First-principles data

## tetragonal Ta₂W₂Re (I4/mmm)
DFT-r2SCAN results
shear modulus: 147 GPa
elastic modulus (E): 377 GPa

## rhombohedral Sc₄Cu₂AuAl (R3̄m)
DFT-r2SCAN results
shear modulus: 40.0 GPa
elastic modulus (E): 105 GPa
Poisson ratio: 0.32
calculated density: 6.02 g cm⁻³
hydrostatic bulk modulus: 95.6 GPa
universal anisotropy index (5G_V/GR + KV/KR − 6): 0.95